Computed values

[r²SCAN+rVV10] Bi3Ca5O (space group No. 140): lightness in the CIE L*a*b* color space = 62, CIELAB a* = 7, CIELAB yellow-blue coordinate b* = -13, CIELAB chroma C* = 15
[r2SCAN] Au12Ba2Pt5 (space group No. 166): lightness in the CIE L*a*b* color space = 77, CIELAB a* = 4, CIELAB yellow-blue coordinate b* = 0.00, CIELAB chroma C* = 4
[r2SCAN] MoTa2Ti2 (space group No. 12): lightness in the CIE L*a*b* color space = 78, CIELAB a* = 2, CIELAB yellow-blue coordinate b* = 2, CIELAB chroma C* = 3
[r²SCAN+rVV10] ILa2Ru2 (space group No. 194): lightness in the CIE L*a*b* color space = 72, CIELAB a* = 2, CIELAB yellow-blue coordinate b* = -4, CIELAB chroma C* = 5
[r2SCAN] ordered BaGa2.5Al1.5 (space group No. 115): lightness in the CIE L*a*b* color space = 82, CIELAB a* = -1, CIELAB yellow-blue coordinate b* = -3, CIELAB chroma C* = 3
[r2SCAN] La5Ru2Ir (space group I4/mcm): lightness in the CIE L*a*b* color space = 82, CIELAB a* = -2, CIELAB yellow-blue coordinate b* = 3, CIELAB chroma C* = 3
[r2SCAN] NbNiRhZn (space group I-4m2): lightness in the CIE L*a*b* color space = 80, CIELAB a* = -2, CIELAB yellow-blue coordinate b* = 2, CIELAB chroma C* = 3
[r2SCAN] MnPt2Si (space group No. 63): lightness in the CIE L*a*b* color space = 75, CIELAB a* = 0.00, CIELAB yellow-blue coordinate b* = 0.00, CIELAB chroma C* = 0.00
[r2SCAN] Sr2CuGa3Al4 (space group P-4m2): lightness in the CIE L*a*b* color space = 79, CIELAB a* = 2, CIELAB yellow-blue coordinate b* = -2, CIELAB chroma C* = 2
[r2SCAN] Ag4Sc3Si4 (space group No. 71): lightness in the CIE L*a*b* color space = 75, CIELAB a* = 1, CIELAB yellow-blue coordinate b* = 4, CIELAB chroma C* = 4
[r²SCAN+rVV10] Ba3N3W (space group No. 176): lightness in the CIE L*a*b* color space = 54, CIELAB a* = -2, CIELAB yellow-blue coordinate b* = -9, CIELAB chroma C* = 9
[r2SCAN] InIr2Ta (space group No. 123): lightness in the CIE L*a*b* color space = 81, CIELAB a* = -2, CIELAB yellow-blue coordinate b* = 8, CIELAB chroma C* = 8
[r2SCAN] CoHf6Sb2 (space group No. 189): lightness in the CIE L*a*b* color space = 76, CIELAB a* = -1, CIELAB yellow-blue coordinate b* = 2, CIELAB chroma C* = 2
[r2SCAN] B2CaPt8Sr (space group No. 191): lightness in the CIE L*a*b* color space = 80, CIELAB a* = 0.00, CIELAB yellow-blue coordinate b* = 6, CIELAB chroma C* = 6
[r2SCAN] AsC2GaHf4 (space group No. 187): lightness in the CIE L*a*b* color space = 72, CIELAB a* = 2, CIELAB yellow-blue coordinate b* = 4, CIELAB chroma C* = 4
[r2SCAN] Sr3Mg2In3 (space group Immm): lightness in the CIE L*a*b* color space = 82, CIELAB a* = 0.00, CIELAB yellow-blue coordinate b* = 3, CIELAB chroma C* = 3
[r2SCAN] Ge3LaPt2 (space group No. 139): lightness in the CIE L*a*b* color space = 73, CIELAB a* = 3, CIELAB yellow-blue coordinate b* = -2, CIELAB chroma C* = 3
[r2SCAN] Ca2MgPd4Sn3 (space group P-4m2): lightness in the CIE L*a*b* color space = 83, CIELAB a* = 2, CIELAB yellow-blue coordinate b* = 17, CIELAB chroma C* = 17
[r2SCAN] Ga4Hf3Zn2 (space group No. 12): lightness in the CIE L*a*b* color space = 76, CIELAB a* = 1, CIELAB yellow-blue coordinate b* = 2, CIELAB chroma C* = 3
[r2SCAN] AlMo5 (space group No. 12): lightness in the CIE L*a*b* color space = 82, CIELAB a* = 0.00, CIELAB yellow-blue coordinate b* = 2, CIELAB chroma C* = 2
[r²SCAN+rVV10] Bi3SeTe2 (space group No. 164): lightness in the CIE L*a*b* color space = 84, CIELAB a* = 0.00, CIELAB yellow-blue coordinate b* = -6, CIELAB chroma C* = 6
[r2SCAN] LaZnAl3 (space group I4mm): lightness in the CIE L*a*b* color space = 81, CIELAB a* = 0.00, CIELAB yellow-blue coordinate b* = -1, CIELAB chroma C* = 1
[r2SCAN] CrMoSi4 (space group No. 123): lightness in the CIE L*a*b* color space = 74, CIELAB a* = -1, CIELAB yellow-blue coordinate b* = -3, CIELAB chroma C* = 3
[r2SCAN] GeSbTi (space group No. 129): lightness in the CIE L*a*b* color space = 78, CIELAB a* = 0.00, CIELAB yellow-blue coordinate b* = -1, CIELAB chroma C* = 1
[r2SCAN] AgPd2W (space group No. 123): lightness in the CIE L*a*b* color space = 79, CIELAB a* = 5, CIELAB yellow-blue coordinate b* = 2, CIELAB chroma C* = 5
[r2SCAN] Ga3Ir2Li3 (space group No. 160): lightness in the CIE L*a*b* color space = 81, CIELAB a* = 2, CIELAB yellow-blue coordinate b* = 4, CIELAB chroma C* = 5
[r2SCAN] Al3PdY2 (space group No. 194): lightness in the CIE L*a*b* color space = 78, CIELAB a* = -3, CIELAB yellow-blue coordinate b* = 7, CIELAB chroma C* = 8
[r2SCAN] FeCuP6 (space group C2/m): lightness in the CIE L*a*b* color space = 73, CIELAB a* = 1, CIELAB yellow-blue coordinate b* = -1, CIELAB chroma C* = 2
[r2SCAN] In2Mg3Pd (space group No. 65): lightness in the CIE L*a*b* color space = 92, CIELAB a* = -1, CIELAB yellow-blue coordinate b* = 4, CIELAB chroma C* = 4
[r2SCAN] Ba3CaPt (space group No. 221): lightness in the CIE L*a*b* color space = 79, CIELAB a* = -3, CIELAB yellow-blue coordinate b* = 38, CIELAB chroma C* = 38
[r2SCAN] Ag6SnZn (space group No. 38): lightness in the CIE L*a*b* color space = 91, CIELAB a* = 0.00, CIELAB yellow-blue coordinate b* = 3, CIELAB chroma C* = 3
[r2SCAN] Y5Ir2Ag (space group I4/mcm): lightness in the CIE L*a*b* color space = 79, CIELAB a* = 2, CIELAB yellow-blue coordinate b* = 3, CIELAB chroma C* = 4